DFT results

| crystal | symmetry | functional | result |
|---|---|---|---|
| orthorhombic Nb-Pt compound NbPt | Pmma | DFT (r2SCAN) | zz component of the Nb electric-field-gradient tensor in its principal axis system -4.23 ×10²¹ V/m²; niobium electric field gradient (EFG) asymmetry parameter 0.22; magnitude of the Nb quadrupole coupling constant 32.8 MHz; position of the highest-frequency peak in the niobium NQR spectrum 5.44 MHz |
| triclinic lanthanum rhenium chloride La₆ReCl₁₀ | P1 | r2SCAN+rVV10 | zz component of the Re electric-field-gradient tensor in its principal axis system -73.5 ×10²¹ V/m²; rhenium electric field gradient (EFG) asymmetry parameter 0.75; magnitude of the Re quadrupole coupling constant 3448 MHz; position of the highest-frequency peak in the rhenium NQR spectrum 950 MHz |